DFT results

Calculations on La<sub>2</sub>LuZr<sub>4</sub>S<sub>10</sub> (C2/m, monoclinic) with r²SCAN yield a net spin moment of 0.00 μ_B/atom.
Calculations on conduction electrons in Zn<sub>3</sub>BeTe<sub>4</sub> (P-43m, cubic) with HSE06+SOC yield a (PF/τ)_max (300 K) of 19 ×10¹⁰ W/(m K² s), a (PF/τ)_max (600 K) of 67 ×10¹⁰ W/(m K² s) and a (PF/τ)_max (900 K) of 130 ×10¹⁰ W/(m K² s).
With r²SCAN+rVV10, we obtain for SiP<sub>4</sub>H<sub>8</sub> (P2<sub>1</sub>/c, monoclinic) an effective electron mass in the b direction of 1.1 m_e, an electron effective mass along a direction 19° from [101] of 1.3 m_e and an electron effective mass along a direction 13° from [10−1] of 3.1 m_e.
With r²SCAN+rVV10, we obtain for Rb2Te5 (C2/m) (remark: without LO-TO splitting) a highest-frequency Γ mode without LO–TO splitting of 168 cm-1.
Calculations on Ti<sub>2</sub>GaN (0001) (P6<sub>3</sub>/mmc) on ZrGe<sub>2</sub> (010) (Cmcm) with r²SCAN+rVV10 yield an ideal work of separation (W<sub>sep</sub>) of 4.73 J/m^2, a shortest interfacial contact distance of 2.62 Å and a ΔΦ (Ti<sub>2</sub>GaN relative to ZrGe<sub>2</sub>) of -0.393 eV.
Calculations on a neutral Zn-on-Zr antisite (8-fold site) in Zr5ZnSb3 (P63/mcm) (36-atom cell) with rMS-RPBEl yield a DOS within ~0.4 eV of E<sub>F</sub> of 0.518 states/eV per atom.
Calculations on NaBa3PaO6 (R-3c) (at 300 K) with r²SCAN yield a lattice thermal conductivity of 2.3 W/mK, a lattice contribution to thermal conductivity in the isotopically pure limit of 2.3 W/mK, a κ<sub>ph</sub> with boundary scattering for 100 nm grains of 1.8 W/mK, a thermal diffusivity due to phonons of 1.1 mm²/s, a heat capacity at constant volume (C<sub>v</sub>) of 2.01 MJ/(m³ K) and a specific-heat-weighted anharmonic phonon linewidth in percent of frequency of 5.0.
With HSE, we obtain for MoO(OH) (P2<sub>1</sub>/m, monoclinic) a computed E<sub>gap</sub> of 2.89 eV.
With r²SCAN+SOC, we obtain for HgZnS2 (Pmn21) (remark: The undoped crystal's own electrons and holes change the coefficient by 10 μV/K or more up to 10¹⁸ per cm³ at 900 K, and the second set's often at heavier doping and lower temperature too. Those values hang on the gap, and on giving electrons and holes the same relaxation time. r2SCAN usually makes a gap too narrow. HSE06 gives these bands a gap of 1.48 eV) a relaxation-time-normalized electrical conductivity of the undoped crystal parallel to the a axis at 600 K of 0.0014 ×10¹⁸ per Ω m s, a relaxation-time-normalized electrical conductivity of the undoped crystal parallel to the a axis at 900 K of 0.037 ×10¹⁸ per Ω m s, a relaxation-time-normalized electrical conductivity of the undoped crystal parallel to the b axis at 600 K of 0.0011 ×10¹⁸ per Ω m s, a relaxation-time-normalized electrical conductivity of the undoped crystal parallel to the b axis at 900 K of 0.033 ×10¹⁸ per Ω m s, a c-axis electrical conductivity per relaxation time σ/τ of the undoped material at 600 K of 0.0011 ×10¹⁸ per Ω m s and a c-axis electrical conductivity per relaxation time σ/τ of the undoped material at 900 K of 0.031 ×10¹⁸ per Ω m s.
Calculations on thallium(I) telluride (C2/c, monoclinic) with B3LYP (remark: it relaxed far from the starting structure) yield a formation enthalpy of -0.42 eV/atom. As measured, it has a formation enthalpy of -92 kJ/mol (298 K).
Calculations on mawsonite Cu<sub>6</sub>Fe<sub>2</sub>SnS<sub>8</sub> with r²SCAN yield a S c-axis RMS displacement at 298 K of 0.092 Å and an rms displacement of S perpendicular to c at 298 K of 0.095 Å.
Calculations on NaH<sub>2</sub>AsO<sub>4</sub>·H<sub>2</sub>O (P2<sub>1</sub>/m, monoclinic) with r²SCAN+rVV10 shifted to the HSE06 gap yield an absorption threshold for vertical transitions at α = 1 μm⁻¹ of 6.43 eV, a computed onset–gap separation (E<sub>onset</sub> − E<sub>gap</sub>) of 0.31 eV, an absorption threshold for vertical transitions at α = 10 μm⁻¹ of 7.15 eV, a 589 nm absorption coefficient due to k-conserving transitions of 0.00 per μm and an ideal solar cell efficiency η (thickness L = 0.5 μm, direct absorption) of 0.0 %.
With HSE06+SOC, we obtain for a GaAs/ZnS<sub>0.625</sub>Te<sub>0.375</sub> heterostructure grown on GaAs(110) a valence band offset E<sub>v</sub>(GaAs) − E<sub>v</sub>(ZnS<sub>0.625</sub>Te<sub>0.375</sub>) of 0.528 eV, a computed energy gap of GaAs of 1.304 eV and a computed energy gap of ZnS<sub>0.625</sub>Te<sub>0.375</sub> of 1.987 eV.
With r²SCAN, we obtain for β-antimony tetroxide (C2/c, monoclinic) an electron density-of-states effective mass of 1.6 m_e, an effective DOS N<sub>c</sub> (T = 300 K) of 5.2e+19 cm^-3, an energy separation to the next conduction band of 1.18 eV, an effective mass of holes of 1.9 m_e, a m<sub>h</sub>* (DOS) of 3.7 m_e and an effective density of states for holes at T = 300 K of 1.8e+20 cm^-3.
With r²SCAN+rVV10 with HSE06 band edges, we obtain for F replacing Se in AgAlSiSe<sub>4</sub> (I-4, tetragonal) (optimal growth conditions for forming the defect) a formation energy ΔE<sub>f</sub> with the Fermi level at the center of the bandgap of 2.06 eV.
Calculations on Mn5Ge3 (P63/mcm) with r²SCAN+rVV10 yield a density ρ of 7.41 g cm⁻³, an energy above the convex hull of competing phases of -36 meV per atom, an atomization energy per atom of 3.91 eV/atom and a DOS at the Fermi level of 0.40 per eV per atom.
Calculations on C<sub>12</sub>H<sub>12</sub>BIN<sub>8</sub>Pb(010) (P-1, triclinic) (I termination above N) with r²SCAN+rVV10 yield a direction-averaged surface stress (tensile positive) of -0.2 N/m.
Calculations on La2YScSe6 (P21/c) with r²SCAN and r²SCAN+rVV10 yield a wavenumber of the highest-lying longitudinal polar phonon of 277 cm-1.
Calculations on MnPd8 (I4/mmm) with rev-vdW-DF2 yield a DOS within ~0.2 eV of E<sub>F</sub> of 1.383 states/eV per atom, a spin polarization ratio near the Fermi energy of 9.66 % and a largest single-site spin moment (m<sub>max</sub>) of 3.836 μ_B.
With PET-OMat-S (machine-learned potential), we obtain for Mn<sub>4</sub>IrRhSi<sub>2</sub> (P-4m2, tetragonal) a formation enthalpy of -0.44 eV/atom.
Calculations on Nd replacing Cd in Cu<sub>2</sub>CdGeSe<sub>2</sub>S<sub>2</sub> (Fmm2, orthorhombic) with HSE (remark: 4f levels left out) yield a (+1/0) charge transition level above the VBM of 1.21 eV and a donor ionization energy (+1/0) of 0.01 eV.
Calculations on Li<sub>2</sub>In<sub>4</sub>AlAs<sub>3</sub>Se<sub>4</sub>(110) (Cmc2<sub>1</sub>, orthorhombic) with r²SCAN+rVV10 yield a surface energy γ of 0.57 J/m^2.
Calculations on KCaBO3 (P63/mmc) with r²SCAN yield an electric field gradient (EFG) V<sub>zz</sub> at oxygen nuclei of -7.04 ×10²¹ V/m², an asymmetry parameter of the electric field gradient at O of 0.52, a modulus of the oxygen nuclear quadrupole coupling e²Qq/h of 4.36 MHz and a max. NQR freq. (O) of 1.25 MHz.
With r²SCAN, we obtain for a neutral O monovacancy in lead metaborate (R3c, rhombohedral) a change in total cell magnetization due to one vacancy of 0.00 μ_B.
Calculations on Pa<sub>6</sub>P<sub>2</sub>Te<sub>3</sub>S (C2/m, monoclinic) with r²SCAN+rVV10 yield an average volume per atom of 24.8 Å3/atom.
With r²SCAN, we obtain for LaTaNbRu<sub>2</sub> (I-4m2, tetragonal) a 11 component of the elastic stiffness tensor in Voigt notation of 210 GPa, a 12 component of the elastic stiffness tensor in Voigt notation of 137 GPa, a 13 component of the elastic stiffness tensor in Voigt notation of 110 GPa, a 33 component of the elastic stiffness tensor in Voigt notation of 163 GPa, a 44 component of the elastic stiffness tensor in Voigt notation of 19.8 GPa and a 66 component of the elastic stiffness tensor in Voigt notation of 61.0 GPa.
With r²SCAN, we obtain for MgHf<sub>2</sub>Cu<sub>6</sub> (P6/mmm, hexagonal) an electric field gradient (EFG) V<sub>zz</sub> at magnesium nuclei of -0.51 ×10²¹ V/m², an asymmetry parameter of the electric field gradient at Mg of 0.00, a modulus of the magnesium nuclear quadrupole coupling e²Qq/h of 2.46 MHz, a max. NQR freq. (Mg) of 0.737 MHz, an electric field gradient (EFG) V<sub>zz</sub> at hafnium nuclei of 3.63 ×10²¹ V/m² and an asymmetry parameter of the electric field gradient at Hf of 0.00.
Calculations on AsTeSe(20-1) (C2/m, monoclinic) (Se termination above Te, from the bulk band edges) with HSE yield an E<sub>vac</sub> − E<sub>CBM</sub> of 4.10 eV.
With r²SCAN+rVV10, we obtain for Pb<sub>3</sub>SI<sub>3</sub>Br (P2<sub>1</sub>/m, monoclinic) a slope of E<sub>g</sub> versus pressure of -51.9 meV/GPa, a computed band gap volume deformation potential of 1.18 eV, a computed volume deformation potential of the minimum direct band gap of 1.60 eV and a hydrostatic bulk modulus of 22.6 GPa.
With LDA, we obtain for YAlN<sub>2</sub> (C2/m, monoclinic) a computed E<sub>gap</sub> of 0.73 eV.
Calculations on CoNiSi<sub>2</sub> (Pmn2<sub>1</sub>, orthorhombic) with r²SCAN yield a lattice parameter along the a axis of 3.201 Å, a lattice parameter b of 5.110 Å, a cell length c of 5.715 Å, a density ρ of 6.174 g cm⁻³ and an avg. NN distance r<sub>NN</sub> of 2.258 Å.
With PET-OMat-S (machine-learned potential), we obtain for Ti2Ir2Co2CdGa (P-4m2) (on the lattice of Ti2Ir2Co2ZnGa) a B<sub>0</sub> of 248 GPa.